Calculated properties

With r2SCAN+rVV10, we obtain for KNa$_{5}$Te$_{3}$ (Cmcm, #63) a formation energy relative to the convex hull of 48 meV atom⁻¹, an atomisation energy per atom of 2.66 eV/atom, a ρ of 3.04 g/cc and a formation energy per atom including spin-orbit coupling of -1.084 eV/atom. Calculations on Sc$_{4}$Pd$_{2}$AgIn (R-3m, #166) (+0.5% biaxial strain in the (11-20) plane) with PET-OMat-S (machine-learned potential) yield a strain energy per atom of 0.331 meV atom⁻¹ and a direction-averaged in-plane stress σ$_{ip}$ (positive for tension) of 0.540 GPa. Calculations on Sc$_{2}$Cu$_{2}$Zn (Immm, #71) with DFT-r2SCAN yield a spectral width of the indefinite-permittivity range of 0.00 eV and an interband ε$_{2}$ averaged over 800–2500 nm of 47. With DFT-HSE06, we obtain for Ce$_{4}$MoO$_{10}$ (R-3m, #166) a largest sphere-integrated Mo moment magnitude of 1.21 μB. Calculations on Ti$_{3}$FeRh$_{2}$Al$_{3}$ (P-62m, #189) with DFT-r2SCAN yield a mean atoms-in-molecules (AIM) charge on Ti of 1.24 e, a mean atoms-in-molecules (AIM) charge on Fe of -2.16 e, a mean atoms-in-molecules (AIM) charge on Rh of -2.42 e and a mean atoms-in-molecules (AIM) charge on Al of 1.09 e. Calculations on Ba$_{2}$GaSbN (P2$_{1}$/m, #11) with r2SCAN+rVV10 yield a small-sphere absorption in water over the 400–700 nm range of 12 μm²/μm³ and a small-sphere absorption in water over the 700–1350 nm range of 5.9 μm²/μm³. Calculations on RbNa$_{2}$Au$_{3}$As$_{2}$ (R-3m, #166) (at 300 K) with r2SCAN+rVV10 yield a frequency below which phonons contribute 50% of κ$_{L}$ in 100 nm grains of 29 cm-1 and a frequency below which phonons contribute 90% of κ$_{L}$ in 100 nm grains of 97 cm-1. Calculations on PdZnP$_{2}$ (Pca2$_{1}$, #29) with DFT-r2SCAN yield a ρ of 5.93 g/cc, an energy relative to the most stable decomposition products of 208 meV atom⁻¹, an atomisation energy per atom of 3.34 eV/atom and a total density of states (TDOS) at E$_{F}$ of 0.10 per eV per atom.